First-principles data

| compound | symmetry | theory | remark | result |
|---|---|---|---|---|
| CoPtFe$_{5}$Mn | Amm2 | r2SCAN | another spin order may be lower | total magnetic moment 19.31 μB per formula unit |
| MnMg$_{2}$I$_{4}$Br$_{2}$ | C2/m | SCAN+rVV10 | another spin order may be lower | magnetic moment 5.00 μB per formula unit |
| InMnYO$_{5}$ | Cm | r²SCAN+U | - | total magnetic moment per formula unit 0.00 μ_B |
| VLi$_{4}$H$_{4}$ | I4/m | PBE | not the ground state | magnetic moment 3.00 μB/formula unit |
| V-phase AlSc$_{2}$Si$_{2}$ | - | r2SCAN | - | total spin moment per formula unit 0.00 μB |
| MnLaSbO | P4/nmm | r2SCAN | - | net moment 0.00 μB/formula unit |
| Ni$_{3}$Co$_{3}$FeMn | P4mm | PBE | another spin order may be lower | total spin moment per formula unit 11.12 μB |
| YWO3N | Cc | r²SCAN+rVV10 | - | magnetic moment 0.00 μB per formula unit |
| AlFeGe$_{2}$ | P-3m1 | r2SCAN | the magnetic order is undecided | net moment per formula unit 0.00 μB |
| Cr$_{2}$GaNa$_{3}$S$_{6}$ | C2/m | r2SCAN | - | net moment 0.00 μB/formula unit |
| MgSc2TaS6 | C2/m | r²SCAN+rVV10 | - | magnetic moment 0.00 μB per formula unit |
| Sr2EuAmO6 | P21/c | r2SCAN | - | net moment per formula unit 10.0 μB |
| Sr3MgO | Pm-3m | r2SCAN | the magnetic order is undecided | net magnetic moment 0.35 μB per formula unit |
| InPt$_{2}$Eu$_{2}$ | C2/c | PBE | - | M$_{tot}$ 13.92 μB per formula unit |
| OsTa$_{2}$B$_{2}$ | Cmmm | PBE | - | net magnetic moment 0.00 μB per formula unit |
| Ni$_{2}$Ta$_{2}$BP | Pmc2$_{1}$ | PBE | - | magnetic moment 0.00 μB/formula unit |